DFT results

Task: estimate the r2SCAN result for orthorhombic Ba₅Si₆ (Cmmm, No. 65).
Answer: intraband plasma frequency 2.30 eV, rms Fermi velocity ⟨v_F²⟩^(1/2) 3.54 ×10⁵ m/s, product of resistivity and mean free path 39.0 ×10⁻¹⁶ Ω m², lowest free-carrier plasma energy 1.15 eV, Drude plasma energy (maximum over directions) 3.35 eV and ρλ product along the best axis 19.5 ×10⁻¹⁶ Ω m²

Q: What does PET-OMat-S (machine-learned potential) give for tetragonal AgPtY₂ (P4/mmm, No. 123)?
A: The arithmetic mean of the Voigt and Reuss shear moduli is 30.63 GPa, the Young's modulus (Voigt–Reuss–Hill average) is 81.58 GPa, the elastic modulus C11 is 113.0 GPa, the elastic modulus C12 is 68.49 GPa, the elastic modulus C13 is 60.14 GPa and the elastic modulus C33 is 122.8 GPa.